Simulation summary

We ran DFT (r2SCAN) on cubic Mo-Bi compound Mo3Bi (Pm-3n) (remark: doubtful) and found that its electronic density of states near the Fermi level (within about 0.2 eV) is 0.748 states/eV per atom.
When tetragonal HfCo4Zn2Ge (hafnium cobalt zinc germanide) (P4/mmm) is calculated with DFT (r2SCAN), the elastic stiffness constant C33 is 239.4 GPa, the elastic stiffness constant C44 is 111.2 GPa, the Poisson's ratio νH in the Hill approximation is 0.306, the longitudinal sound velocity vl (polycrystalline) is 5.422 km s⁻¹, the aggregate shear-wave velocity VS is 2.864 km s⁻¹ and the Debye temperature ΘD from the average sound velocity is 413.4 K.